Simulation summary

tetragonal Cu$_8$Ni$_4$Fe$_3$AlS$_{16}$ (I$\bar{4}$2m) by DFT (r2SCAN) -> formation enthalpy -0.50 eV per atom